* Rb2VTeSe2 in C2/m: r2SCAN+rVV10 volume of the unit cell 843.4 Å³, number of atoms in the cell 24